Calculated properties

Crystal; Space group; System; Theory; Remark; Result
Fe5Al4; I4/mmm; -; r2SCAN; -; "width of the hyperbolic frequency range 0.00 eV; mean imaginary part of the interband dielectric function from 800 to 2500 nm 40"
zinc-blende GeSi; F-43m; Fe on Si's site; r²SCAN with HSE06 band edges; further charges may be stable; "trap level Et − Ev (0/-) 0.68 eV; trap depth Ec − Et (0/-) 0.42 eV"
HgCu₂SiSe₃S; #8; -; r2SCAN; -; "density 5.99 g/cm^3; decomposition energy ΔEd (compound minus competing phases) 11 meV atom⁻¹; cohesive energy of the solid 3.32 eV/atom"
VGaF₆; #148; -; r²SCAN+U; -; "TC 1.0 K; magnetic transition temperature (MFA) 1.4 K; Curie–Weiss temperature 1.4 K; magnon bandwidth 0.76 meV; quadratic spin-wave dispersion coefficient 1.3 meV Å²; exchange stiffness constant Aex 0.01 pJ/m"